Simulation summary

monoclinic GaMoO$_{4}$ (C2/m, monoclinic) by r²SCAN -> unit cell volume 298.8 Å³, number of atoms in the cell 24
rhombohedral CuInTe$_{2}$ (R3m, rhombohedral) by r2SCAN+D3(BJ) -> volume of the unit cell (hexagonal axes) 356.4 Å³, number of atoms in the cell 12, volume per atom 29.70 Å³
MgCd2SnO4 (P3m1) by GGA-PBE -> volume of the conventional unit cell (Z = 1) 130.9 Å³
monoclinic CaY$_{2}$Be$_{2}$Si$_{2}$O$_{10}$ (P2$_{1}$/c, monoclinic) by r²SCAN -> cell volume (Z = 2) 366.9 Å³
orthorhombic CaV$_{2}$O(PO$_{4}$)$_{2}$ (Pnma, orthorhombic) by r2SCAN+U -> unit cell volume 672.6 Å³, number of formula units Z 4
orthorhombic CaH$_{2}$ by LAK -> cell volume 143.4 Å³, number of formula units Z 4
Co5O6 (C2/m) by r2SCAN+U+rVV10 -> cell volume V 214.9 Å³, number of formula units Z 2, volume per atom 9.770 Å³
orthorhombic Hf$_{2}$V$_{2}$SiGe (Cmmm, orthorhombic) by r²SCAN -> unit cell volume 386.9 Å³, number of formula units Z 4
monoclinic ordered W$_{0.5}$Mo$_{0.5}$Si$_{2}$ (P2, monoclinic) by GGA-PBEsol -> unit cell volume 239.6 Å³, number of atoms in the cell 18, volume per atom 13.31 Å³
trigonal Ba$_{7}$PdTa$_{16}$O$_{48}$ (P31m, trigonal) by B3LYP -> volume of the conventional unit cell 1154 Å³, number of formula units Z 1
orthorhombic Ba$_{2}$SrSn$_{3}$O$_{9}$ (Cmmm, orthorhombic) by MACE-MPA-0 (machine-learned potential) -> unit cell volume (30 atoms) 431.6 Å³, volume per atom 14.39 Å³
hexagonal BaNi$_{3}$In$_{5}$ (P6/mmm, hexagonal) by r²SCAN -> unit-cell volume 208.0 Å³, number of formula units Z 1
monoclinic NaTlFe$_{2}$S$_{4}$ (Cm, monoclinic) by MS0 (remark: not the ground state; doubtful) -> unit cell volume (Z = 2) 344.4 Å³, volume per atom 21.52 Å³
NaScPuBr6 (P-31c) by r2SCAN+U -> cell volume V (18 atoms) 581.0 Å³
trigonal Cr$_{2}$WSe$_{5}$ (P$\bar{3}$, trigonal) by r2SCAN+rVV10 -> unit cell volume (64 atoms) 1322 Å³
trigonal In$_{3}$GaN$_{4}$ (P3m1, trigonal) by GGA-PBE -> volume of the conventional unit cell 119.4 Å³, number of formula units Z 1, volume per atom 14.93 Å³
trigonal In$_{4}$NP$_{2}$Sb (P3m1, trigonal) by HSE -> conventional cell volume 199.9 Å³, number of formula units Z 1
cubic Zr$_{3}$Cd$_{3}$O (Fd$\bar{3}$m, cubic) by r2SCAN+rVV10 -> volume of the conventional unit cell 2036 Å³, number of atoms in the cell 112
hexagonal Ti$_{2}$Sn (P6$_{3}$/mmc, hexagonal) by PET-OMat-S (machine-learned potential) -> cell volume V (6 atoms) 110.5 Å³, volume per atom 18.42 Å³
tetragonal IrRh$_{2}$Pt (P4/mmm, tetragonal) by PET-OMAD-S (machine-learned potential) -> conventional cell volume 55.96 Å³, number of formula units Z 1, volume per atom 13.99 Å³
niningerite (MgS) by GGA-PBE -> conventional cell volume (8 atoms) 142.5 Å³, volume per atom 17.81 Å³
CdSr3CaO5 (Cm) by GGA-PBEsol -> unit-cell volume 308.6 Å³, number of atoms in the cell 20
rhombohedral TlBiS$_{2}$ (R$\bar{3}$m, rhombohedral) by B3LYP -> unit cell volume (hexagonal axes, 12 atoms) 348.5 Å³, volume per atom 29.04 Å³
tetragonal HfGeS (P4/nmm, tetragonal) by r²SCAN -> unit cell volume 104.2 Å³, number of atoms in the cell 6